Within r2SCAN, Lu<sub>2</sub>IrCo (space group P4/mmm, no. 123) (at 10 GPa) is found to have a mean atomic volume of 17.1 A^3/atom. Neutral antisite Ga on the P sublattice (GaP) in ordered In<sub>0.5</sub>Ga<sub>0.5</sub>P<sub>0.25</sub>As<sub>0.75</sub> (space group P3m1, no. 156) (32-atom cell, from the pure elements) was studied in PBEsol+D3(BJ) (remark: doubtful: it includes the strain energy of another functional's geometry), where its defect formation enthalpy ΔH<sub>f</sub> equals 1.57 eV. Within r²SCAN+U, CaMoF<sub>5</sub> (space group C2/c, no. 15) is found to have a net magnetization of 0.43 μB per atom. ordered Hf<sub>0.5</sub>Zr<sub>0.5</sub>C (space group P6<sub>3</sub>/mmc, no. 194) was studied in r2SCAN, where its D<sub>calc</sub> equals 9.563 g/cm^3, its average nearest-neighbour interatomic distance equals 2.324 Å, its a-axis lattice constant equals 3.306 Å, its cell length c equals 10.78 Å and its average distance from C to its 6 nearest neighbors equals 2.337 Å. Within r2SCAN, Ni<sub>2</sub>SnP (space group Pnma, no. 62) is found to have a closest Ni–P contact distance of 2.18 Å and a closest Ni–Sn contact distance of 2.57 Å. wurtzite CdTe (at 4 GPa) was studied in Stillinger-Weber (force field), where its lowest q = 0 optical phonon frequency ν<sub>opt</sub> (minus sign if imaginary) equals 48.38 cm-1. Lu<sub>7</sub>Ni<sub>2</sub>Te<sub>2</sub> (space group Imm2, no. 44) was studied in r2SCAN, where its elastic stiffness C11 equals 119 GPa, its elastic stiffness C12 equals 48.9 GPa, its elastic stiffness C13 equals 47.0 GPa, its elastic stiffness C22 equals 124 GPa, its elastic stiffness C23 equals 47.9 GPa and its elastic stiffness C33 equals 95.3 GPa. Within r2SCAN, Mg2ZnGa (space group P21/m) is found to have an imaginary dielectric function ε<sub>2</sub> (interband only) at 0.5 eV of 42, an imaginary dielectric function ε<sub>2</sub> (interband only) at 0.75 eV of 26, an imaginary dielectric function ε<sub>2</sub> (interband only) at 1 eV of 16, an imaginary dielectric function ε<sub>2</sub> (interband only) at 1.25 eV of 16, an imaginary dielectric function ε<sub>2</sub> (interband only) at 1.5 eV of 25 and an imaginary dielectric function ε<sub>2</sub> (interband only) at 2 eV of 43. Y2MgS4 (space group Pnma) was studied in r2SCAN, where its bulk modulus divided by modulus of rigidity equals 2.37, its longitudinal speed of sound equals 5.72 km s⁻¹, its sound velocity v<sub>T</sub> (shear mode) equals 2.97 km s⁻¹, its average sound velocity equals 3.33 km s⁻¹, its Debye temp. equals 340 K and its minimal lattice thermal conductivity (k<sub>min</sub>) equals 0.77 W m⁻¹ K⁻¹. Within HSE06, antisite Ta on the Mg sublattice (TaMg) in corundum-type Mg<sub>4</sub>Ta<sub>2</sub>O<sub>9</sub> (site 4d at 1/3 2/3 0.31) is found to have a 0–0 transition energy for hole capture starting from charge state +2 of 4.11 eV, a relaxation energy for hole capture in charge state +2 of 1.24 eV, an average phonon energy ⟨ħω⟩ for hole trapping at a defect of charge +2 of 71 meV, a S (Huang–Rhys, lower bound) for h⁺ capture at q = +2 of 17.4, a classical barrier ΔE<sub>b</sub> for non-radiative hole capture in the +2 charge state of 1.66 eV and a photoluminescence peak energy for radiative recombination of a valence-band hole with the defect in charge state +2 of 2.87 eV. Within r²SCAN+U+rVV10, KNiAsCl<sub>6</sub> (space group P312, no. 149) is found to have a magnetization of 0.098 T. Sc<sub>2</sub>ZrPd (space group P4/mmm, no. 123) (+1% biaxial strain in the (001) plane, other dimensions held) was studied in PBEsol, where its D(E) averaged from about 0.2 eV below to about 0.2 eV above E<sub>F</sub> equals 1.113 states/eV per atom, its average v<sub>F</sub> equals 3.017 10⁵ m/s, its strain energy equals 2.580 meV/atom and its half-trace of the in-plane stress tensor (compression negative) equals 2.117 GPa.